| formula | space group | system | theory | remark | result |
|---|---|---|---|---|---|
| FeRuSb4 | P2/m | - | r²SCAN | - | normalized volume derivative of the magnetic moment, (V/M)(dM/dV) 5.35; bulk modulus 86.8 GPa |
| BaO3Sr2 | No. 164 | - | r²SCAN | - | electron effective mass 0.56 m_0 |
| gallium(III) nitride (GaN) | - | Cd on the Ga site neighboring a missing Ga atom (Cd_Ga–V_Ga) | HSE06 | Cd_Ga–v_Ga(+1) can rearrange into a lower defect; the host may rearrange around Cd_Ga–v_Ga(+1); Cd_Ga–v_Ga can rearrange into a lower defect | binding energy of the complex ((Cd_Ga–V_Ga)• from Cd_Ga× + V_Ga•, > 0 is attractive) 1.65 eV |
| ordered TiI0.5Br1.5 | No. 31 | - | r2SCAN+U+rVV10 | - | distance between the nearest titanium and bromine atoms 2.71 Å; distance between the nearest titanium and iodine atoms 2.90 Å |
| cubic CdSe (110) with a B3 AlSb (110) overlayer, coincidence cell 2 | - | - | r2SCAN+rVV10 | this method missed its lab check | barrier height for holes going from AlSb to CdSe 1.07 eV; barrier height for electrons going from CdSe to AlSb 1.41 eV |
| Pd2SbTe | P-6m2 | - | r²SCAN | - | principal EFG component V_zz at the Pd site -3.46 ×10²¹ V/m²; (V_xx − V_yy)/V_zz at the Pd site 0.00; modulus of the palladium nuclear quadrupole coupling e²Qq/h 55.2 MHz; highest ν_NQR(Pd) 16.6 MHz; principal EFG component V_zz at the Sb site 10.3 ×10²¹ V/m²; (V_xx − V_yy)/V_zz at the Sb site 0.00 |
| In8Mg4Ni3 | No. 115 | - | r²SCAN | - | unscreened Drude plasma energy 5.85 eV; minimum unscreened ħω_p over polarizations 4.91 eV; lowest plasmon energy 11.94 eV; Q_LSP (−ε′/ε″) at 633 nm 1.1; percentage of solar radiation absorbed by an opaque slab 21 %; daylight transmission at 10 nm thickness 21 % |
| CoPtSi | No. 129 | - | PBEsol+DMFT | - | theoretical energy band gap 0.0 eV |